crystal  space group  theory  remark  magnetic moment per formula unit [μB]
CaMnO7P2  P-1  r2SCAN+U  -  0.00
MnFeB2  I41md  r²SCAN  the magnetic order is undecided  4.17
Fe6In2Pb3Sn  Imm2  PBEsol  not the ground state  11.37
Ca2Mg4NiS7  R-3m  r²SCAN  -  0.00